Simulation summary

| compound | symmetry | system | method | remark | result |
|---|---|---|---|---|---|
| hexagonal Al$_5$C$_3$N | P6$_3$/mmc | Si atom occupying a N lattice site (Si$_{\mathrm{N}}$), under the most favorable growth conditions for the defect | r2SCAN with HSE06 band edges | - | formation energy E$_f$ of the defect with charge +3 for a Fermi level at the top of the valence band 1.98 eV; formation energy E$_f$ of the defect with charge +2 for a Fermi level at the top of the valence band 2.82 eV; formation energy E$_f$ of the defect with charge +1 for a Fermi level at the top of the valence band 3.77 eV; formation energy E$_f$ of the defect with charge -1 for a Fermi level at the top of the valence band 7.71 eV |
| LaRhO3 | Pnma | interstitial H, in the growth that favours it most | r2SCAN with HSE06 band edges | - | formation energy E$_f$ of the defect with charge +1 for a Fermi level at the top of the valence band 0.20 eV; formation energy E$_f$ of the defect with charge 0 for a Fermi level at the top of the valence band 1.96 eV; formation energy E$_f$ of the defect with charge -1 for a Fermi level at the top of the valence band 3.99 eV |
| tetragonal Ga$_2$SiSe | I$\bar{4}$2d | N atom occupying a Se lattice site (N$_{\mathrm{Se}}$), under the most favorable growth conditions for the defect | r2SCAN with HSE06 band edges | - | formation energy E$_f$ of the defect with charge 0 for a Fermi level at the top of the valence band 3.32 eV; formation energy E$_f$ of the defect with charge -1 for a Fermi level at the top of the valence band 3.35 eV |
| orthorhombic Ca$_3$VN$_3$ | Cmcm | Si atom occupying a N lattice site (Si$_{\mathrm{N}}$), 8g site at (0.19, 0.62, 0.25), under growth conditions most favorable to the defect | r2SCAN with HSE06 band edges | - | formation energy E$_f$ of the defect with charge +1 for a Fermi level at the top of the valence band 2.78 eV; formation energy E$_f$ of the defect with charge 0 for a Fermi level at the top of the valence band 3.11 eV; formation energy E$_f$ of the defect with charge -1 for a Fermi level at the top of the valence band 4.15 eV |
| wurtzite InAs | P6$_3$mc | Ge atom occupying an As lattice site (Ge$_{\mathrm{As}}$), under the most favorable growth conditions for the defect | r2SCAN+rVV10 with HSE06 band edges | - | formation energy E$_f$ of the defect with charge 0 for a Fermi level at the top of the valence band 0.93 eV; formation energy E$_f$ of the defect with charge -1 for a Fermi level at the top of the valence band 0.97 eV |
| Cu2CdGeTe2Se2 | C2 | Mg on Cu's site, in the growth that favours it most | r2SCAN+rVV10 with HSE06 band edges | - | formation energy E$_f$ of the defect with charge +1 for a Fermi level at the top of the valence band 0.40 eV; formation energy E$_f$ of the defect with charge 0 for a Fermi level at the top of the valence band 1.17 eV |
| CaP | P-62m | Si on P's site, site 2e at 0 0 0.3, in the growth that favours it most | r2SCAN with HSE06 band edges | - | formation energy E$_f$ of the defect with charge +2 for a Fermi level at the top of the valence band 2.51 eV; formation energy E$_f$ of the defect with charge +1 for a Fermi level at the top of the valence band 1.97 eV; formation energy E$_f$ of the defect with charge 0 for a Fermi level at the top of the valence band 2.15 eV; formation energy E$_f$ of the defect with charge -1 for a Fermi level at the top of the valence band 2.73 eV |
| monoclinic HgZn$_2$Te$_3$ | Cc | interstitial H (H$_{\mathrm{i}}$), under the most favorable growth conditions for the defect | r2SCAN+rVV10 with HSE06 band edges | - | formation energy E$_f$ of the defect with charge +1 for a Fermi level at the top of the valence band 1.10 eV; formation energy E$_f$ of the defect with charge -1 for a Fermi level at the top of the valence band 3.18 eV |
| barium tetragermanate-type BaSi$_4$O$_9$ | P321 | F atom occupying an O lattice site (F$_{\mathrm{O}}$), 6g site at (0.26, 0.74, 0.68), under growth conditions most favorable to the defect | r2SCAN with HSE06 band edges | - | formation energy E$_f$ of the defect with charge +1 for a Fermi level at the top of the valence band -2.74 eV; formation energy E$_f$ of the defect with charge 0 for a Fermi level at the top of the valence band 2.65 eV; formation energy E$_f$ of the defect with charge -1 for a Fermi level at the top of the valence band 7.39 eV |
| Ga4SbAs3 | P-43m | Sb vacancy, in the growth that favours it most | r2SCAN+rVV10 with HSE06 band edges | further charges may be stable | formation energy E$_f$ of the defect with charge -3 for a Fermi level at the top of the valence band 5.37 eV |
| Bi6SeO12 | R-3 | Mg on Bi's site, in equilibrium with the phases into which the crystal would decompose | r2SCAN with HSE06 band edges | further charges may be stable | formation energy E$_f$ of the defect with charge +1 for a Fermi level at the top of the valence band 0.34 eV; formation energy E$_f$ of the defect with charge -1 for a Fermi level at the top of the valence band 2.13 eV |
| monoclinic IrP$_2$ | P2$_1$/c | S atom occupying a P lattice site (S$_{\mathrm{P}}$), 4e (0.34, 0.62, 0.13), under optimal growth conditions for forming this defect | r2SCAN with HSE06 band edges | further charges may be stable | formation energy E$_f$ of the defect with charge +1 for a Fermi level at the top of the valence band -0.04 eV; formation energy E$_f$ of the defect with charge 0 for a Fermi level at the top of the valence band 1.10 eV |
| CaSc2O4 | Fd-3m | La on Ca's site, in the growth that favours it most | r2SCAN with HSE06 band edges | further charges may be stable | formation energy E$_f$ of the defect with charge +1 for a Fermi level at the top of the valence band -4.25 eV |
| CaMg(AsO4)F | C2/c | As vacancy, in the growth that favours it most | r2SCAN with HSE06 band edges | - | formation energy E$_f$ of the defect with charge -3 for a Fermi level at the top of the valence band 18.15 eV; formation energy E$_f$ of the defect with charge -4 for a Fermi level at the top of the valence band 23.34 eV; formation energy E$_f$ of the defect with charge -5 for a Fermi level at the top of the valence band 28.98 eV |
| Heusler Fe$_2$TiSi | - | P atom occupying a Si lattice site (P$_{\mathrm{Si}}$), under the most favorable growth conditions for the defect | r2SCAN with HSE06 band edges | - | formation energy E$_f$ of the defect with charge +1 for a Fermi level at the top of the valence band 0.54 eV; formation energy E$_f$ of the defect with charge 0 for a Fermi level at the top of the valence band 2.46 eV |
| GaAlP2 | R3m | O on P's site, site 3a at 0 0 0.12, in the growth that favours it most | r2SCAN with HSE06 band edges | - | formation energy E$_f$ of the defect with charge +1 for a Fermi level at the top of the valence band 1.17 eV; formation energy E$_f$ of the defect with charge -1 for a Fermi level at the top of the valence band 4.35 eV |
| monoclinic V$_2$O$_5$ | C2/m | O self-interstitial (O$_{\mathrm{i}}$), at the chemical potentials of the host's decomposition phases | r2SCAN+rVV10 with HSE06 band edges | further charges may be stable | formation energy E$_f$ of the defect with charge +3 for a Fermi level at the top of the valence band -1.92 eV; formation energy E$_f$ of the defect with charge +2 for a Fermi level at the top of the valence band -1.51 eV; formation energy E$_f$ of the defect with charge +1 for a Fermi level at the top of the valence band 0.42 eV; formation energy E$_f$ of the defect with charge 0 for a Fermi level at the top of the valence band 2.15 eV; formation energy E$_f$ of the defect with charge -1 for a Fermi level at the top of the valence band 5.33 eV; formation energy E$_f$ of the defect with charge -2 for a Fermi level at the top of the valence band 7.58 eV |
| orthorhombic CuHgSeBr | Pmma | interstitial H (H$_{\mathrm{i}}$), under the most favorable growth conditions for the defect | r2SCAN+rVV10 with HSE06 band edges | - | formation energy E$_f$ of the defect with charge +1 for a Fermi level at the top of the valence band 0.94 eV; formation energy E$_f$ of the defect with charge 0 for a Fermi level at the top of the valence band 1.38 eV; formation energy E$_f$ of the defect with charge -1 for a Fermi level at the top of the valence band 2.64 eV |
| orthorhombic Ca$_3$InP$_3$ | Pnma | La atom occupying a Ca lattice site (La$_{\mathrm{Ca}}$), Wyckoff position 4c at (0.07, 0.25, 0.1), growth conditions giving the defect its lowest formation energy | r2SCAN with HSE06 band edges | - | formation energy E$_f$ of the defect with charge +1 for a Fermi level at the top of the valence band -0.47 eV; formation energy E$_f$ of the defect with charge 0 for a Fermi level at the top of the valence band 1.19 eV; formation energy E$_f$ of the defect with charge -1 for a Fermi level at the top of the valence band 2.92 eV |
| trigonal BaGe$_4$O$_9$ | P321 | vacant Ge site (Va$_{\mathrm{Ge}}$), 6g site at (0.15, 0.66, 0.59), under growth conditions most favorable to the defect | r2SCAN with HSE06 band edges | - | formation energy E$_f$ of the defect with charge +3 for a Fermi level at the top of the valence band -0.15 eV; formation energy E$_f$ of the defect with charge +1 for a Fermi level at the top of the valence band 3.20 eV; formation energy E$_f$ of the defect with charge 0 for a Fermi level at the top of the valence band 5.43 eV; formation energy E$_f$ of the defect with charge -1 for a Fermi level at the top of the valence band 8.82 eV; formation energy E$_f$ of the defect with charge -2 for a Fermi level at the top of the valence band 11.36 eV |
| A-La$_2$O$_3$ | - | interstitial F (F$_{\mathrm{i}}$), under the most favorable growth conditions for the defect | r2SCAN with HSE06 band edges | - | formation energy E$_f$ of the defect with charge +1 for a Fermi level at the top of the valence band 0.33 eV; formation energy E$_f$ of the defect with charge -1 for a Fermi level at the top of the valence band 2.96 eV |
| orthorhombic ordered Sc$_{0.5}$Al$_{0.5}$N | Pmc2$_1$ | Al self-interstitial (Al$_{\mathrm{i}}$), under the most favorable growth conditions for the defect | r2SCAN with HSE06 band edges | further charges may be stable | formation energy E$_f$ of the defect with charge +3 for a Fermi level at the top of the valence band -4.32 eV; formation energy E$_f$ of the defect with charge +2 for a Fermi level at the top of the valence band -1.32 eV; formation energy E$_f$ of the defect with charge +1 for a Fermi level at the top of the valence band 2.07 eV; formation energy E$_f$ of the defect with charge 0 for a Fermi level at the top of the valence band 6.25 eV |
| tetragonal rutile SnO$_2$ | - | Mg atom occupying a Sn lattice site (Mg$_{\mathrm{Sn}}$), under the most favorable growth conditions for the defect | r2SCAN with HSE06 band edges | - | formation energy E$_f$ of the defect with charge -1 for a Fermi level at the top of the valence band 4.74 eV; formation energy E$_f$ of the defect with charge -2 for a Fermi level at the top of the valence band 6.29 eV |
| trigonal ordered Cd$_{0.5}$Zn$_{0.5}$Te | P3m1 | In atom occupying a Cd lattice site (In$_{\mathrm{Cd}}$), under the most favorable growth conditions for the defect | r2SCAN+rVV10 with HSE06 band edges | - | formation energy E$_f$ of the defect with charge +1 for a Fermi level at the top of the valence band -0.69 eV; formation energy E$_f$ of the defect with charge -1 for a Fermi level at the top of the valence band 2.40 eV |
| tetragonal SrMgSbF | P4/nmm | Al atom occupying a Mg lattice site (Al$_{\mathrm{Mg}}$), under the most favorable growth conditions for the defect | r2SCAN with HSE06 band edges | - | formation energy E$_f$ of the defect with charge +1 for a Fermi level at the top of the valence band -0.86 eV; formation energy E$_f$ of the defect with charge 0 for a Fermi level at the top of the valence band 0.80 eV |
| zinc-blende Ge$_{0.5}$Si$_{0.5}$ | F$\bar{4}$3m | B atom occupying a Si lattice site (B$_{\mathrm{Si}}$), under the most favorable growth conditions for the defect | r2SCAN with HSE06 band edges | - | formation energy E$_f$ of the defect with charge 0 for a Fermi level at the top of the valence band 1.32 eV; formation energy E$_f$ of the defect with charge -1 for a Fermi level at the top of the valence band 1.36 eV |
| Ba5SrO6 | C2/m | Ni on Sr's site, in the growth that favours it most | r2SCAN with HSE06 band edges | - | formation energy E$_f$ of the defect with charge 0 for a Fermi level at the top of the valence band 1.60 eV; formation energy E$_f$ of the defect with charge -1 for a Fermi level at the top of the valence band 4.02 eV; formation energy E$_f$ of the defect with charge -2 for a Fermi level at the top of the valence band 7.17 eV |
| triclinic Hg$_2$P$_2$O$_7$·2H$_2$O | P$\bar{1}$ | Hg self-interstitial (Hg$_{\mathrm{i}}$), at the chemical potentials of the host's decomposition phases | r2SCAN with HSE06 band edges | further charges may be stable | formation energy E$_f$ of the defect with charge +2 for a Fermi level at the top of the valence band -2.19 eV; formation energy E$_f$ of the defect with charge +1 for a Fermi level at the top of the valence band 0.23 eV; formation energy E$_f$ of the defect with charge 0 for a Fermi level at the top of the valence band 1.73 eV |
| Mg3WN4 | Pmn21 | N vacancy, site 2a at 0 0.14 0.6, in the growth that favours it most | r2SCAN with HSE06 band edges | further charges may be stable | formation energy E$_f$ of the defect with charge -3 for a Fermi level at the top of the valence band 16.47 eV |
| trigonal Ba$_5$Pt$_2$O$_9$ | P321 | N atom occupying an O lattice site (N$_{\mathrm{O}}$), Wyckoff 3f, x = 0.15, y = 0, z = 0.5, most favourable chemical potentials for this defect | r2SCAN with HSE06 band edges | - | formation energy E$_f$ of the defect with charge 0 for a Fermi level at the top of the valence band 3.12 eV; formation energy E$_f$ of the defect with charge -1 for a Fermi level at the top of the valence band 4.90 eV |
| hexagonal Ba$_3$(BO$_3$)As | P6$_3$/mmc | vacant O site (Va$_{\mathrm{O}}$), under the most favorable growth conditions for the defect | r2SCAN with HSE06 band edges | further charges may be stable | formation energy E$_f$ of the defect with charge +2 for a Fermi level at the top of the valence band 0.19 eV; formation energy E$_f$ of the defect with charge +1 for a Fermi level at the top of the valence band 0.34 eV; formation energy E$_f$ of the defect with charge 0 for a Fermi level at the top of the valence band 1.17 eV |
| ZnO | - | La atom occupying a Zn lattice site (La$_{\mathrm{Zn}}$), under the most favorable growth conditions for the defect | r2SCAN with HSE06 band edges | further charges may be stable | formation energy E$_f$ of the defect with charge +1 for a Fermi level at the top of the valence band -1.31 eV; formation energy E$_f$ of the defect with charge 0 for a Fermi level at the top of the valence band 1.18 eV |